Simulation summary

We ran derived from r²SCAN and from the RPA on formation and cohesion (on r²SCAN's orbitals) on yttrium zirconium nitride (Y3Zr2N4) [No. 12] and found that its disagreement between the RPA's formation energy and the functional's is 0.07 eV per atom.